- AuLiF6 (space group No. 148), valence-band holes: HSE06 + SOC (remark: The holes are so heavy that they may hop rather than move in bands, which the calculation assumes) largest ratio of power factor to scattering time at 300 K 15 ×10¹⁰ W/(m K² s), largest ratio of power factor to scattering time at 600 K 13 ×10¹⁰ W/(m K² s), largest ratio of power factor to scattering time at 900 K 11 ×10¹⁰ W/(m K² s)
- MoN (space group P63/mmc), dilute F solute on N's site: r2SCAN enthalpy of dissolution per solute atom at saturation 2.84 eV, volume change 6.2 Å³ per solute atom